When Li₂GeO₃ in Cmc2₁ is calculated with rigid-ion Morse (force field), the conventional cell volume (Z = 4) is 264.2 Å³. When YNi₄In₆ in P6̄m2 is calculated with r2SCAN, the conventional cell volume (11 atoms) is 201.7 Å³ and the volume per atom is 18.34 Å³.